First-principles data

r2SCAN+rVV10 predicts that PdSeO<sub>3</sub> (P2<sub>1</sub>/m) has a unit cell volume (10 atoms) of 149.3 Å³.

r2SCAN predicts that ZnGeSiO<sub>5</sub> (P-1) has a unit cell volume of 165.1 Å³, a number of atoms in the cell of 16 and a volume per atom of 10.32 Å³.

HSE06+D3 predicts that KAuTe (P63/mmc) has a volume of the conventional unit cell (Z = 2) of 171.9 Å³ and a volume per atom of 28.65 Å³.

HSE06 predicts that BaPtO3 (Cmcm) has a volume of the conventional unit cell of 270.4 Å³ and a number of atoms in the cell of 20.

SOGGA predicts that Pd<sub>2</sub>Ag<sub>3</sub> intermetallic (C2/m) has a unit cell volume (Z = 2) of 154.8 Å³.

PET-OMAD-S (machine-learned potential) predicts that Sn<sub>2</sub>Ge<sub>5</sub>Se<sub>7</sub> (C2/m) has a volume of the conventional unit cell (Z = 2) of 640.1 Å³ and a volume per atom of 22.86 Å³.

r2SCAN gives Mn<sub>4</sub>Pd<sub>3</sub>Pt intermetallic (I4/mmm) a cell volume of 234.9 Å³, a number of atoms in the cell of 16 and a volume per atom of 14.68 Å³.

rev-vdW-DF2 gives lithium bismuth oxide (LiBiO<sub>2</sub>) (P4/nmm) a unit cell volume (Z = 2) of 111.8 Å³ and a volume per atom of 13.97 Å³.

PBEsol predicts that lithium niobium oxide (Li<sub>3</sub>NbO<sub>4</sub>) (C2/m) has a unit cell volume (Z = 2) of 147.3 Å³.

mBEEF gives lanthanum ruthenium iridium boride (LaRuIrB<sub>2</sub>) (I-4m2) a unit cell volume (Z = 2) of 155.0 Å³.

PBE predicts that iron nickel gallium silicide (Fe<sub>8</sub>Ni<sub>8</sub>Ga<sub>6</sub>Si<sub>7</sub>) (Fm-3m) has a volume of the conventional unit cell (Z = 4) of 1412 Å³ and a volume per atom of 12.17 Å³.

r2SCAN gives Sn<sub>3</sub>SiGe<sub>4</sub> (Pmm2) a unit cell volume of 214.8 Å³, a number of formula units Z of 1 and a volume per atom of 26.84 Å³.

r2SCAN+rVV10 gives rubidium scandium plutonium sulfide (Rb<sub>4</sub>ScPu<sub>3</sub>S<sub>8</sub>) (R-3m) a unit cell volume (hexagonal axes) of 1308 Å³ and a number of formula units Z of 3.

r2SCAN predicts that Be4AgSbO7 (P63mc) has a unit cell volume of 229.3 Å³ and a number of atoms in the cell of 26.

r2SCAN predicts that TmVO3 (Pnma) has a unit-cell volume (Z = 4) of 217.6 Å³ and a volume per atom of 10.88 Å³.

PBEsol gives magnesium nickel silicide (Mg<sub>2</sub>Ni<sub>2</sub>Si<sub>3</sub>) (C2/m) a unit cell volume (14 atoms) of 194.4 Å³.